| compound | symmetry | theory | result |
|---|---|---|---|
| WRe$_3$S$_4$Te$_4$ | R3m, rhombohedral | r²SCAN | unit-cell volume (hexagonal axes) 787.1 Å³; number of atoms in the cell 36 |
| CrRu$_2$Ga | Fm$\bar{3}$m, cubic | r²SCAN | conventional cell volume (Z = 4) 211.7 Å³ |
| SnGeSe2 | C2/m | TM | unit cell volume 191.2 Å³; number of formula units Z 2; volume per atom 23.91 Å³ |
| BaSnZnSb$_2$ | Cmc2$_1$, orthorhombic | PET-OMAD-S (machine-learned potential) | unit-cell volume 594.5 Å³; number of formula units Z 4; volume per atom 29.73 Å³ |
| Lu(BF$_4$)F$_2$ | I$\bar{4}$, tetragonal | r²SCAN | cell volume 205.9 Å³; number of formula units Z 2 |
| CdZn$_3$S$_4$ | R3m, rhombohedral | r²SCAN | unit cell volume (hexagonal axes, 24 atoms) 502.6 Å³; volume per atom 20.94 Å³ |
| CaHg2Cl6 | P42/mnm | r2SCAN+rVV10 | cell volume V 482.8 Å³; number of atoms in the cell 18 |
| Sc17Mo3TcO36 | P1 | r²SCAN | unit-cell volume (Z = 1) 643.0 Å³ |
| Li$_2$MgCdAs$_2$ | P$\bar{4}$m2, tetragonal | r²SCAN | unit cell volume (6 atoms) 120.7 Å³ |
| Ti$_2$SiGe | Pmmm, orthorhombic | PBEsol | conventional cell volume (4 atoms) 59.54 Å³ |
| BaPtS | P6$_3$/mmc, hexagonal | PBEsol | volume of the unit cell (6 atoms) 137.2 Å³ |
| RuIr$_3$ | I4/mmm, tetragonal | LDA | unit cell volume (Z = 2) 110.0 Å³ |
| MoWAl$_{10}$ | P312, trigonal | r²SCAN | cell volume (12 atoms) 181.5 Å³ |
| BaZn$_3$Ga | I4mm, tetragonal | HSE06 | unit-cell volume 226.9 Å³; number of atoms in the cell 10 |
| W$_3$Sn$_2$ | Pmmn, orthorhombic | r²SCAN | cell volume 1658 Å³; number of atoms in the cell 80 |
| NaMgBi | P4/nmm | PBE | unit-cell volume 177.2 Å³; number of atoms in the cell 6 |
| HfSn$_4$S$_6$Se$_4$ | P3m1, trigonal | r2SCAN+D3(BJ)-ATM | volume of the conventional unit cell 364.4 Å³; number of formula units Z 1; volume per atom 24.29 Å³ |
| AlTaO$_4$ | Cmmm, orthorhombic | MACE-MPA-0+D3(BJ) (machine-learned potential) | unit cell volume (Z = 2) 125.3 Å³; volume per atom 10.44 Å³ |
| TaNb$_3$N$_4$ | P$\bar{6}$m2, hexagonal | LDA | conventional cell volume 82.70 Å³; number of formula units Z 1; volume per atom 10.34 Å³ |
| Li2TiMoO6 | R-3 | LDA | unit cell volume (hexagonal axes, Z = 3) 288.7 Å³ |
| Ga$_2$Al$_2$As$_3$Sb | P3m1, trigonal | r²SCAN | unit cell volume (8 atoms) 194.3 Å³ |
| Sc$_3$Ni$_3$Zn | Cmcm, orthorhombic | r²SCAN | unit-cell volume 446.6 Å³; number of formula units Z 4 |
| Mg$_2$Pt$_4$CuSi$_3$ | P$\bar{4}$m2, tetragonal | r²SCAN | unit cell volume (Z = 1) 162.1 Å³; volume per atom 16.21 Å³ |
| GaNbS$_2$Se$_2$ | P2/m, monoclinic | PBE+D3(BJ) | unit cell volume 126.0 Å³; number of atoms in the cell 6; volume per atom 21.01 Å³ |